Computed values

V3ScO9 [C2/c] by r2SCAN+U, harmonic, at constant volume => harmonic heat capacity at 298 K by r2SCAN+U 234 J/(mol K)
GaCuNa2O4 [P2/m], element: Ga by r2SCAN+U, harmonic, at constant volume => harmonic heat capacity at 298 K by r2SCAN+U 158.4 J/(mol K)